Computed values

compound  symmetry  method  volume [Å^3/atom]
Hf2CSn  R-3m  MACE-MPA-0 (machine-learned potential)  17.5